Simulation summary

1. orthorhombic MnGa2TeO8 (Cmmm): r2SCAN+U rms displacement at 298 K (Te, a) 0.046 Å, rms displacement at 298 K (Te, b) 0.053 Å, rms displacement at 298 K (Te, c) 0.043 Å, rms displacement at 298 K (O, a) 0.070 Å, rms displacement at 298 K (O, b) 0.076 Å, rms displacement at 298 K (O, c) 0.059 Å
2. hcp Ag (P6_3/mmc): r²SCAN rms displacement at 298 K (Ag, c) 0.097 Å, rms displacement at 298 K (Ag, perpendicular to c) 0.100 Å
3. InS (C2/m): r2SCAN+rVV10 rms displacement at 298 K (In, a) 0.087 Å, rms displacement at 298 K (In, b) 0.112 Å, rms displacement at 298 K (In, c) 0.139 Å, rms displacement at 298 K (S, a) 0.106 Å, rms displacement at 298 K (S, b) 0.105 Å, rms displacement at 298 K (S, c) 0.114 Å
4. LaCuMgS3 (P21/m): r²SCAN rms displacement at 298 K (Mg, a) 0.101 Å, rms displacement at 298 K (Mg, b) 0.104 Å, rms displacement at 298 K (Mg, c) 0.103 Å, rms displacement at 298 K (S, a) 0.093 Å, rms displacement at 298 K (S, b) 0.086 Å, rms displacement at 298 K (S, c) 0.088 Å